With OFR2, we obtain for MnPd₂Ga (Fm3̄m) a near-Fermi-level density of states (DOS, window half-width ≈ 0.2 eV) of 0.462 states/eV per atom, a Fermi velocity averaged over the Fermi surface of 6.949 10⁵ m/s, a degree of spin polarisation around EF of -18.33 % and a maximum atom-resolved spin moment of 3.896 μB.
Calculations on Ta2Pd9Te (P4/mmm) with MS-B86bl yield a near-Fermi-level density of states (DOS, window half-width ≈ 0.4 eV) of 0.441 states/eV per atom.
With r²SCAN+rVV10, we obtain for CaSnSe₂F (P4/nmm) an orbital-resolved DOS at EF for Ca 3d (eV⁻¹ per Ca atom) of 0.007, an orbital-resolved DOS at EF for Sn 5s (eV⁻¹ per Sn atom) of 0.15, an orbital-resolved DOS at EF for Sn 5p (eV⁻¹ per Sn atom) of 0.12, an orbital-resolved DOS at EF for Se 4p (eV⁻¹ per Se atom) of 0.14 and an orbital-resolved DOS at EF for F 2p (eV⁻¹ per F atom) of 0.002.
With HSE06 + SOC, we obtain for WTe₂ (R3m) an intrinsic carrier density at 600 K of 8.2e+15 per cm³ and an intrinsic carrier density at 900 K of 3.8e+17 per cm³.
Calculations on Zr₀.₇₅Ba₀.₂₅O₁.₇₅ glass with r²SCAN+rVV10 (remark: a learned potential made the glass) yield a specific heat capacity in the harmonic approximation at 500 K of 0.476 kJ/(kg K) and a specific heat capacity in the harmonic approximation at 600 K of 0.490 kJ/(kg K).
Calculations on Sn₃GeO₈ (Immm) (T = 600 K) with DFT-r2SCAN yield a κ_lat (a axis) of 16 W/(m K), a phonon thermal conductivity along b of 10 W/(m K) and a c-axis lattice thermal conductivity of 10 W/(m K).
Calculations on Co₂FeO₄ (Imma) with DFT-r2SCAN yield a volume of 9.9 Å³ per atom.
Calculations on Y₂Cu₂Zn (Immm) with DFT-r2SCAN yield a local magnetic moment on Y of 0.07 μB.
With optB88-vdW, we obtain for MgGaSiN₃ (Cc) ((001) plane strained biaxially by +2%, remaining dimensions unchanged) a calculated Eg (direct) of 3.487 eV.
Calculations on MnAl3 (I4/mmm) (double counting: fixed, bands: r2scan, kelvin: 600) with r²SCAN+DMFT at 600 K with a fixed double counting yield a proportion of states on the magnetic ions at the poorer edge of the DMFT band gap, defined as 0 if the gap is absent or set by a broad band of 0.00 %.
Calculations on Mg2AlSbO6 (R3) with DFT-r2SCAN (remark: signs depend on the cell's orientation) yield a clamped-ion electro-optic coefficient r13 of 0.00 pm/V, a clamped-ion electro-optic coefficient r33 of 0.55 pm/V, a clamped-ion electro-optic coefficient r22 of -0.34 pm/V, a clamped-ion electro-optic coefficient r11 of -0.22 pm/V, a clamped-ion electro-optic coefficient r41 of 0.00 pm/V and a clamped-ion electro-optic coefficient r51 of 0.00 pm/V.
With DFT-PBEsol, we obtain for TiMoRu₂ (Cmcm) (with the lattice vectors of TiTaRu₂) a near-Fermi-level density of states (DOS, window half-width ≈ 0.2 eV) of 1.001 states/eV per atom.
With DFT-r2SCAN, we obtain for the (103) ThCr₂Ge₂ surface (I4/mmm) (top layer Cr, then Ge) a site-projected magnetic moment of the outermost Cr atoms of 3.48 μB.
With HISS, we obtain for a slab cut parallel to the (0001) plane of Ru₄Co (thickness ≈ 11 Å, indexed as {111} in the underlying cubic cell, Cu substituted for the outermost Ru) a near-Fermi-level density of states (DOS, window half-width ≈ 0.2 eV) of 0.345 states/eV per atom, a degree of spin polarisation around EF of -12.84 % and a maximum atom-resolved spin moment of 2.159 μB.
With r²SCAN+rVV10, we obtain for the (001) surface of perovskite BaZrS3 (Pnma) (ending in 2 S over S, from the bulk band edges) an E_vac − E_CBM of 4.95 eV.
With r²SCAN+rVV10, we obtain for CeTbSe₂S (Cmcm) an EFG Vzz (Se) of -3.50 ×10²¹ V/m², a Se-site field-gradient asymmetry parameter of 0.05, an EFG Vzz (S) of -1.45 ×10²¹ V/m², a S-site field-gradient asymmetry parameter of 0.83, a magnitude of CQ(S) of 2.44 MHz and a S NQR frequency ν_NQR (highest line) of 1.35 MHz.
With DFT-r2SCAN, we obtain for CaAg₂Au₄Al (R3̄m) (remark: metallic, and in good metals electrons carry most of the heat) a bulk-to-shear modulus ratio of 8.52, a P-wave velocity VP of 3.07 km s⁻¹, a sound velocity vT (shear mode) of 0.98 km s⁻¹, a mean sound speed of 1.11 km s⁻¹, a Debye temperature TD of 126 K and a minimum lattice thermal conductivity κ_min of 0.40 W/(m K).
With HISS, we obtain for cubic Mn₇CdO₁₂ a maximum atom-resolved spin moment of 3.598 μB.
Calculations on CsKBrI (R3m) with PET-OMat-S (machine-learned potential) yield a bulk modulus B of 10 GPa.
Calculations on YScS₂ (P4/mmm) with mBEEF yield a volume of 19.7 Å³ per atom.
With DFT-r2SCAN, we obtain for a neutral Au vacancy defect in ZrAuCu₄ (F4̄3m) (cell size N_atoms = 24) an average outward displacement of the defect's nearest neighbors of -0.018 Å and a largest atomic shift in the host crystal of 0.041 Å.
With DFT-HSE06, we obtain for Sr(AsF₆)F (P1̄) a calculated band-gap energy of 6.98 eV.
With HSE06 + SOC, we obtain for n-type carriers in scheelite-type KReO₄ a S at carrier concentration 1e+18 cm⁻³ and T = 300 K of -636 uV/K, a S at carrier concentration 1e+19 cm⁻³ and T = 300 K of -438 uV/K, a S at carrier concentration 1e+20 cm⁻³ and T = 300 K of -245 uV/K and a S at carrier concentration 1e+21 cm⁻³ and T = 300 K of -88 uV/K.
Calculations on Fe4Co8In3Ga (Pm-3m) with MACE-MPA-0 (machine-learned potential) yield a volume of 12.9 Å³ per atom.
Calculations on TiO(NO₃)₂ (I2₁2₁2₁) with r²SCAN+U+rVV10 yield a net magnetic moment μ of 0.00 μ_B/atom.
With r²SCAN+rVV10, we obtain for Hg₂PBrCl (C2/m) a number of 3p electrons per chlorine atom in filled states of 5.6 and a Cl 3p-band center vs. VBM (occupied states) of -2.37 eV.
Calculations on SrZn₃Ga (I4mm) ((110) plane strained biaxially by +1.5%, remaining dimensions unchanged) with PET-OMAD-S (machine-learned potential) yield an E_strain of 3.294 meV per atom and an avg. in-plane stress (+ = tension) of 1.742 GPa.
With PBE0, we obtain for Y on Ge's site next to a vacancy of O in alpha-quartz GeO2 (P3121) (remark: Y_Ge can rearrange into a lower defect) a pair binding energy for Y_Ge⁻ + Vac_O²⁺ → (Y_Ge–Vac_O)⁺ (positive if bound) of 2.68 eV.
Calculations on LaVGe₃ (P6₃/mmc) with PBEsol+DMFT at 600 K with a fixed double counting yield a proportion of states on the magnetic ions at the poorer edge of the DMFT band gap, defined as 0 if the gap is absent or set by a broad band of 0.00 %.
With DFT-r2SCAN, we obtain for Y2Pd5Cu2Zn (P4/mbm) a width of the hyperbolic region of 0.00 eV and an avg. Im ε_inter for λ from 800 to 2500 nm of 44.
Calculations on the (112̄3) Co₄GaGe₃ surface (R3) with RPBE yield a surface energy per unit area of 1.31 J/m^2.
Calculations on AlBiSe (Cmc2₁) with DFT-r2SCAN yield a near-Fermi-level density of states (DOS, window half-width ≈ 0.2 eV) of 0.152 states/eV per atom.